DFT results

Au1 Mg1 Ti2 (space group Pm) by DFT-r2SCAN (remark: the magnetic order is undecided) => maximum on-site magnetic moment 0.55 μB, magnetic polarization J 0.00 T, absolute DOS spin polarization at EF 0.00 %, energy advantage of parallel spin alignment over the best alternative arrangement -3 meV per magnetic atom